{"formula": "GaPt₂La", "sg": "#62", "xc": "r2SCAN", "energy width ΔE of the hyperbolic window [eV]": 0.00, "average imaginary part of the interband relative permittivity (800–2500 nm)": 33}
{"formula": "Al₃ZnTi₂", "sg": "#65", "xc": "r2SCAN", "energy width ΔE of the hyperbolic window [eV]": 0.00, "average imaginary part of the interband relative permittivity (800–2500 nm)": 32}
{"formula": "Ga₂Mg₄Ca", "sg": "#136", "xc": "r2SCAN", "energy width ΔE of the hyperbolic window [eV]": 0.00, "average imaginary part of the interband relative permittivity (800–2500 nm)": 53}
{"formula": "Cs2Cu2AuBr6", "sg": "C2/m", "xc": "r2SCAN+rVV10", "energy width ΔE of the hyperbolic window [eV]": 0.31, "average imaginary part of the interband relative permittivity (800–2500 nm)": 2.4}
{"formula": "Ru2GaGe", "sg": "P4/mmm", "xc": "r2SCAN", "energy width ΔE of the hyperbolic window [eV]": 0.00, "average imaginary part of the interband relative permittivity (800–2500 nm)": 4.6}
{"formula": "AlZn₈Cu₂", "sg": "#12", "xc": "r2SCAN", "energy width ΔE of the hyperbolic window [eV]": 0.00, "average imaginary part of the interband relative permittivity (800–2500 nm)": 55}
{"formula": "Ga₇Au₂Y₃", "sg": "#65", "xc": "r2SCAN", "energy width ΔE of the hyperbolic window [eV]": 0.00, "average imaginary part of the interband relative permittivity (800–2500 nm)": 38}
{"formula": "SrMgIrZn", "sg": "R3m", "xc": "r2SCAN", "energy width ΔE of the hyperbolic window [eV]": 0.00, "average imaginary part of the interband relative permittivity (800–2500 nm)": 24}
{"formula": "Ba2CuAl", "sg": "Amm2", "xc": "r2SCAN", "energy width ΔE of the hyperbolic window [eV]": 0.00, "average imaginary part of the interband relative permittivity (800–2500 nm)": 22}
{"formula": "BiSn", "sg": "#119", "xc": "r2SCAN+rVV10", "energy width ΔE of the hyperbolic window [eV]": 0.00, "average imaginary part of the interband relative permittivity (800–2500 nm)": 56}
{"formula": "AgNi₂Ca₂", "sg": "#71", "xc": "r2SCAN", "energy width ΔE of the hyperbolic window [eV]": 0.00, "average imaginary part of the interband relative permittivity (800–2500 nm)": 26}